bilayer TiSiTe
functional: r2SCAN+rVV10
remark: this method failed a lab check: work of separation
reversible work of separation per unit interface area: 0.464 J/m²

Si3Ge(112) [diamond structure (110)]/GeSe(001)
functional: r2SCAN+rVV10
work of separation (WoS): 1.26 J/m²
shortest interatomic distance across the interface: 2.34 Å
interface dipole (ID): 0.70 eV

Nb2O5(100)/GaPO4(10-10)
functional: r2SCAN+rVV10
work of separation (WoS): 0.979 J/m²
shortest interatomic distance across the interface: 1.83 Å
interface dipole (ID): -0.210 eV

Al(110)/cubic ZnS(110)
functional: r2SCAN+rVV10
remark: this method failed a lab check: work of separation
work of separation (WoS): 0.652 J/m²

Ru(0001) deposited on Ta-terminated tungsten carbide-type TaN(0001)
functional: r2SCAN+rVV10
interfacial cleavage energy: 6.11 J/m²
work of adhesion W_ad (at most 2γ_metal): 6.11 J/m²
contact angle: 27.8 degrees
interface distance d_int: 2.34 Å

P-3m1 Ta2C(10-10) on F-43m BAs(110)
functional: r2SCAN+rVV10
remark: this method failed a lab check: work of separation
work of separation (WoS): 3.33 J/m²

PbTe(100)/PtS(101)
functional: r2SCAN+rVV10
work of separation (WoS): 0.825 J/m²
shortest interatomic distance across the interface: 2.68 Å
interface dipole (ID): -0.952 eV

Pt(100)/ZrPtGe(100)
functional: r2SCAN+rVV10
work of separation (WoS): 5.51 J/m²
shortest interatomic distance across the interface: 2.50 Å
contact potential difference Φ(Pt) − Φ(ZrPtGe): 2.15 eV

P63/m Si3N4(0001) on R-3m MgAl2Se4(0001)
functional: r2SCAN+rVV10
work of separation (WoS): 0.398 J/m²
shortest interatomic distance across the interface: 2.69 Å
interface dipole (ID): 1.68 eV

Cu2HgSiS4(010)/Ag3AsS4(010)
functional: r2SCAN+rVV10
work of separation (WoS): 0.68 J/m²
shortest interatomic distance across the interface: 2.30 Å
interface dipole (ID): -0.18 eV

NdPt2(110)/Hf5Al3N(10-10)
functional: r2SCAN+rVV10
work of separation (WoS): 3.75 J/m²
shortest interatomic distance across the interface: 2.67 Å
contact potential difference Φ(NdPt2) − Φ(Hf5Al3N): -0.524 eV

ZrSe3(001)/YAlO3(001)
functional: r2SCAN+rVV10
work of separation (WoS): 0.48 J/m²
shortest interatomic distance across the interface: 3.23 Å
interface dipole (ID): -0.56 eV